Computed values

## NH4CdCl3-type RbPbI$_3$
r2SCAN+rVV10 results
unit-cell volume: 880.4 Å³
number of atoms in the cell: 20

## Sn$_4$GeS$_5$Se$_5$ [P3m1]
PBE+D3(BJ) results
unit-cell volume: 348.8 Å³
number of formula units Z: 1

## Zn3(PO4)2 [C2/c]
r2SCAN+rVV10 results
unit-cell volume (52 atoms): 605.3 Å³

## W$_2$RuCu [Cmmm]
SOGGA11 results
unit-cell volume (Z = 2): 117.2 Å³

## Cu$_3$In$_3$SeS$_5$ [P31m]
HSE06 results
unit-cell volume: 266.2 Å³
number of formula units Z: 1

## SnSiNi$_6$Ge$_4$ [P6/mmm]
PBEsol results
unit-cell volume: 168.9 Å³
number of atoms in the cell: 12

## RhPdBi4 [P4/mmm]
HSE06 results
unit-cell volume: 151.6 Å³
number of formula units Z: 1

## AlBr2 [C2/m]
rVV10 results
remark: doubtful: it relaxed to a cell whose proportions differ from the given one's by over 8%
unit-cell volume: 385.1 Å³
number of formula units Z: 4
volume per atom: 32.09 Å³

## Ba$_4$N$_2$F [R$\bar{3}$m]
r2SCAN+rVV10 results
unit-cell volume (hexagonal axes, 21 atoms): 580.4 Å³
volume per atom: 27.64 Å³

## Pd$_8$CuSi$_2$ [Immm]
PBEsol results
unit-cell volume (22 atoms): 308.9 Å³

## CaAl2Si2-type BaMg$_2$As$_2$
PET-MAD-S 1.6+D3(BJ) (machine-learned potential) results
unit-cell volume (Z = 1): 132.8 Å³

## Sc$_2$TiZnN [P4/mmm]
r2SCAN results
unit-cell volume: 78.99 Å³
number of atoms in the cell: 5

## Mn$_4$GaSn [Cmmm]
PBEsol results
unit-cell volume: 149.6 Å³
number of formula units Z: 2

## TiRu$_2$ [Fd$\bar{3}$m]
MS1 results
unit-cell volume (24 atoms): 362.1 Å³

## Au$_3$AlSbBi [P2$_1$/m]
PBEsol results
unit-cell volume: 257.5 Å³
number of formula units Z: 2

## Ca$_7$Co$_3$O$_{10}$ [P1]
r2SCAN+U results
unit-cell volume: 251.6 Å³
number of atoms in the cell: 20
volume per atom: 12.58 Å³

## ordered Cd$_{0.4}$Zn$_{0.6}$S [R3m]
Stillinger-Weber (force field) results
unit-cell volume (hexagonal axes): 650.1 Å³
number of atoms in the cell: 30

## WTa$_6$ [I4/mmm]
PET-OMat-S (machine-learned potential) results
unit-cell volume: 250.7 Å³
number of formula units Z: 2

## BaLa$_2$F$_8$ [P4/mmm]
r2SCAN results
unit-cell volume: 208.8 Å³
number of formula units Z: 1
volume per atom: 18.98 Å³

## Cu$_2$CoO$_3$ [Pmmn]
PBE+U results
unit-cell volume: 128.6 Å³
number of atoms in the cell: 12

## Mg$_4$Te$_3$Se [Cm]
LDA results
unit-cell volume: 486.7 Å³
number of formula units Z: 2
volume per atom: 30.42 Å³

## RbGd$_2$AsS$_2$ [P$\bar{3}$m1]
PBE results
unit-cell volume (Z = 1): 165.3 Å³

## ScOF [I4$_1$md]
r2SCAN results
unit-cell volume: 166.7 Å³
number of formula units Z: 4
volume per atom: 13.89 Å³

## Al$_5$N$_4$P [Imm2]
r2SCAN+SOC results
unit-cell volume (20 atoms): 239.2 Å³
volume per atom: 11.96 Å³